First-principles data

We ran r2SCAN on α-calcium zinc phosphate (evaluated at temperature T = 600 K) and found that its heat-carrier mean free path (median) is 14 nm, its median vg of heat-carrying phonons is 2.8 km/s and its median relaxation time of heat-carrying phonons is 3.6 ps.
We ran SevenNet-l3i5 (machine-learned potential) on IrRuGaTi [R-3m] (superlattice with 2/2 periodicity) and found that its formation energy per atom is -0.75 eV atom⁻¹.
When Mg7S2Se2Te3 [C2/m] is calculated with MACE-MPA-0 (machine-learned potential), the formation energy per atom is -1.07 eV atom⁻¹.
We ran r2SCAN on yttrium formate [R3m] (remark: signs depend on the cell's orientation) and found that its d22 coefficient for second-harmonic generation is 2.10 pm/V, its d33 coefficient for second-harmonic generation is -0.59 pm/V and its d31 coefficient for second-harmonic generation is -0.17 pm/V.